- orthorhombic GaBSbAs (Pmm2): PET-MAD-S 1.6 (machine-learned potential) volume of the conventional unit cell 81.53 Å³, number of atoms in the cell 4
- trigonal Al2V3S6 (P-31c): r2SCAN meta-GGA volume of the unit cell 366.1 Å³, number of formula units Z 2
- Ge2Se3 (R-3m): vdW-DF3-opt2 cell volume V (hexagonal axes, 15 atoms) 332.1 Å³
- orthorhombic Ag2PbSTe2 (Cmc2_1): r2SCAN meta-GGA unit-cell volume (Z = 4) 752.7 Å³